* Zr4CN3 [Pm-3m]: r2SCAN volume of the conventional unit cell (8 atoms) 98.40 Å³
* Ga₂ZnRh₂Mg [P-3m1]: r2SCAN volume of the unit cell 86.16 Å³, number of formula units Z 1, volume per atom 14.36 Å³
* Co₃Ti₂ZrP₃ [Ima2]: PBE conventional cell volume 463.3 Å³, number of atoms in the cell 36
* Ir₃LaGe₂ [P6/mmm]: PBEsol unit cell volume 104.3 Å³, number of atoms in the cell 6, volume per atom 17.39 Å³